crystal, space group, method, result
Hf5Mo3O19, P-1, r²SCAN, unit cell volume 648.0 Å³; number of formula units Z 2
CInTi2 MAX phase, -, RPBE, unit-cell volume 124.6 Å³; number of atoms in the cell 8
TaPtGe, Pnma, r²SCAN, volume of the unit cell (12 atoms) 191.8 Å³
Sr-Hg-Zn compound SrHgZn4, P-6m2, r²SCAN, unit cell volume (6 atoms) 118.7 Å³
magnesium zinc oxide (Mg5ZnO6), P-3m1, GGA-PBEsol, cell volume 113.9 Å³; number of atoms in the cell 12; volume per atom 9.495 Å³
Nb3C2, P-3m1, vdW-DF3-opt2, volume of the unit cell (Z = 1) 64.69 Å³; volume per atom 12.94 Å³
ordered inverse spinel O4SnZn2, P4_122, HSE, cell volume V 325.4 Å³; number of formula units Z 4
cobalt iron selenide (CoFe2Se4), Cm, r²SCAN, unit cell volume (14 atoms) 251.3 Å³; volume per atom 17.95 Å³
nickel beryllium silicide (NiBeSi), F-43m, GGA-PBE, unit cell volume 144.2 Å³; number of atoms in the cell 12
barium zirconium titanium oxide (Ba3ZrTi2O9), P-3m1, rigid-ion Morse (force field), unit cell volume 201.3 Å³; number of formula units Z 1; volume per atom 13.42 Å³
lead cadmium tin sulfide (Pb2Cd2SnS5), R3m, PET-OMAD-S (machine-learned potential), "unit cell volume (hexagonal axes, Z = 3) 682.5 Å³"
palladium zinc antimonide (Pd8Zn2Sb), C2/m, PET-OMat-S (machine-learned potential), unit cell volume 342.6 Å³; number of atoms in the cell 22